First-principles data

Formula  Space group  Method  Result
ThPt2Si2  I4/mmm  DFT (PBEsol)  cell volume V 176.0 Å³; number of atoms in the cell 10; volume per atom 17.60 Å³
AlCoCu  Pmmm  DFT (PBEsol)  volume of the conventional unit cell (Z = 1) 41.16 Å³
ordered InP0.4As0.6  R3m  DFT (PBEsol)  conventional cell volume (hexagonal axes) 810.9 Å³; number of atoms in the cell 30
TaWV2S8  P3m1  HSE06+D3(BJ)  cell volume V (Z = 1) 203.6 Å³; volume per atom 16.97 Å³
In2AuAgTe8  P-1  HSE12s  unit cell volume 370.6 Å³; number of formula units Z 1; volume per atom 30.89 Å³
TiCo4Rh3  Pmm2  SevenNet-0 (machine-learned potential)  cell volume 101.3 Å³; number of formula units Z 1
GeTeS  P21/c  r²SCAN+rVV10  cell volume (Z = 4) 345.6 Å³
Sn2Mo  Fddd  DFT (PBEsol)  unit cell volume 978.9 Å³; number of formula units Z 16